{"compound": "SnPbMgSr3", "space_group": "Pmc21, No. 26", "method": "HSE06", "unit cell volume [Å³]": 412.8, "number of formula units Z": 2, "volume per atom [Å³]": 34.40}
{"compound": "ordered Si0.5Sn0.5", "space_group": "R-3m, No. 166", "method": "PET-OMat-S (machine-learned potential)", "unit cell volume (hexagonal axes) [Å³]": 334.7, "number of atoms in the cell": 12, "volume per atom [Å³]": 27.89}
{"compound": "Cu2S", "space_group": "Pn-3m, No. 224", "method": "PET-OMAD-S+D3(BJ) (machine-learned potential)", "unit cell volume (6 atoms) [Å³]": 112.0}
{"compound": "TaMo3W4B4", "space_group": "Amm2", "method": "PBEsol", "unit cell volume [Å³]": 293.1, "number of atoms in the cell": 24}
{"compound": "GaCo5Sc2B2", "space_group": "P4/mbm, No. 127", "method": "r²SCAN", "unit cell volume [Å³]": 221.6, "number of formula units Z": 2}
{"compound": "InCuIrZr", "space_group": "F-43m, No. 216", "method": "r²SCAN", "unit cell volume (16 atoms) [Å³]": 271.0}
{"compound": "CdZn3S2Se2", "space_group": "R3m", "method": "AM05+U", "unit cell volume (hexagonal axes, 24 atoms) [Å³]": 526.6}
{"compound": "Ir2Mo5Ta", "space_group": "P-4m2, No. 115", "method": "PBEsol", "unit cell volume (Z = 1) [Å³]": 122.8}
{"compound": "BiLa3AsO", "space_group": "P21/m, No. 11", "method": "r2SCAN+rVV10", "unit cell volume [Å³]": 364.9, "number of atoms in the cell": 12}
{"compound": "Al3Mn4Hf2", "space_group": "P-3m1, No. 164", "method": "PBEsol", "unit cell volume (Z = 1) [Å³]": 124.5}
{"compound": "Al3Ti3C5", "space_group": "P63/mmc, No. 194", "method": "PBEsol", "unit cell volume [Å³]": 231.4, "number of formula units Z": 2}
{"compound": "Ti2GeSiO8", "space_group": "C2/m, No. 12", "method": "LAK", "unit cell volume [Å³]": 233.0, "number of atoms in the cell": 24, "volume per atom [Å³]": 9.707}
{"compound": "ordered Hf0.5Zr0.5N", "space_group": "P-6m2, No. 187", "method": "vdW-DF-C09", "unit cell volume (4 atoms) [Å³]": 46.96}
{"compound": "AuCu8Ni2", "space_group": "C2/m, No. 12", "method": "r²SCAN", "unit cell volume (Z = 2) [Å³]": 259.8}
{"compound": "Fe2CoRh", "space_group": "Fm-3m", "method": "r²SCAN", "unit cell volume (Z = 4) [Å³]": 200.5}
{"compound": "AlTa3C2 MAX phase", "method": "SevenNet-l3i5 (machine-learned potential)", "unit cell volume (12 atoms) [Å³]": 161.2, "volume per atom [Å³]": 13.43}